crystal; space group; case; functional; mean initial-state estimate of the Pd 3d5/2 binding energy [eV]; range of the initial-state estimates of Pd 3d5/2 over the sites [eV]
La3Pd2Cu9; Immm; element: Pd; r2SCAN, initial state alone; 335.66; 0.00